Compound & Symmetry & Method & Result \\
\hline
MgPd5In2 & I4/mmm & PET-MAD-S 1.6 (machine-learned potential) & volume of the conventional unit cell 262.9 Å³; number of atoms in the cell 16 \\
Ti2W3 & R-3m & r²SCAN & volume of the conventional unit cell (hexagonal axes, 15 atoms) 239.1 Å³ \\
zincblende SiSn & - & GFN1-xTB (tight binding) & volume of the conventional unit cell 219.5 Å³; number of formula units Z 4 \\
PbSnO2 & P4/nmm & PBE+D3(BJ) & volume of the conventional unit cell (8 atoms) 151.4 Å³ \\
Ga3Al2AsSb4 & Imm2 & r²SCAN & volume of the conventional unit cell 555.5 Å³; number of atoms in the cell 20 \\
WAu5 & P-62m & GGA-PBEsol & volume of the conventional unit cell (6 atoms) 99.84 Å³ \\
InGaTe3 & R32 & GGA-PBE & volume of the conventional unit cell (hexagonal axes, Z = 6) 929.2 Å³ \\
Sc7ZrNiCuGe6 & P-1 & r²SCAN & volume of the conventional unit cell 599.4 Å³; number of formula units Z 2; volume per atom 18.73 Å³ \\
Sr3La2As4 & C2/m & r²SCAN & volume of the conventional unit cell 3842 Å³; number of formula units Z 12 \\
LiBaAlSb2 & I-4m2 & LDA & volume of the conventional unit cell (Z = 2) 262.8 Å³ \\
defect chalcopyrite CdAl2Te4 & I-4 & LDA & volume of the conventional unit cell (Z = 2) 426.7 Å³ \\
LiGdMgSn & F-43m & r²SCAN & volume of the conventional unit cell 354.7 Å³; number of formula units Z 4 \\